First-principles data

r2SCAN with HSE06 band edges gives SrGe on 6H-SiC(000-1) (remark: this method failed its lab check) a Schottky barrier to the conduction band of 1.66 eV and a Schottky barrier to the valence band of 1.25 eV.

r2SCAN+rVV10 with HSE06 band edges gives Au(001) on CdF2(111) (fluorite structure) a Schottky barrier to the conduction band of 1.09 eV.

r2SCAN+rVV10 with HSE06 band edges predicts that TiN(001) on KBr(110) (rock salt structure) has a Schottky barrier to the conduction band of 1.36 eV.

r2SCAN with HSE06 band edges gives a film of HfRh on 3C-SiC (110) (remark: this method failed its lab check) a Schottky barrier to the conduction band of 1.28 eV and a Schottky barrier to the valence band of 0.94 eV.